Simulation summary

| compound | space group | case | theory | mean nearest-neighbour (NN) spacing [Å] | average Hf-site bond length (6 nearest neighbors) [Å] |
|---|---|---|---|---|---|
| ZrHfC2 | P4/mmm | on the lattice of ZrTaC2 | PBEsol | 2.265 | 2.273 |